Computed values

According to HSE06 hybrid DFT, Cs2HgPdF6 (space group Fm-3m) has a total magnetic moment of 0.00 μB/formula unit.
According to r2SCAN meta-GGA, EuAu2Al2 (space group P4/nmm) has a M_tot per f.u. of 0.00 Bohr magnetons.
According to r2SCAN meta-GGA, ScGa6 (space group P4/nbm) has a total spin moment per formula unit of 0.00 μB.
According to r2SCAN+rVV10, Cs2CdSe3 (space group Cc) has a net magnetic moment of 0.00 μB per formula unit.
At the r2SCAN meta-GGA level, Cs2TcF6 (space group P-3m1) shows a magnetic moment per formula unit of 0.00 μB.
At the r2SCAN meta-GGA level, FePd6Sn (space group P4/mmm) shows a total magnetic moment per formula unit of 0.00 μB.
At the r2SCAN meta-GGA level, Ce2Pd4CuGa3 (space group P-4m2) (remark: another spin order may be lower) shows a total spin moment per formula unit of 2.19 μB.
At the r2SCAN meta-GGA level, Ni2Pd3Cu3 (space group P4mm) (remark: the magnetic order is undecided) shows a total magnetic moment per formula unit of 0.00 μB.